Computed values

We ran hybrid DFT (HSE06) on Zn substituting for Sn in Ti4C2GeSn in P-6m2 (1 in 4) and found that its density of electronic states g(E) within roughly 0.4 eV on either side of the Fermi level is 0.303 states/eV per atom.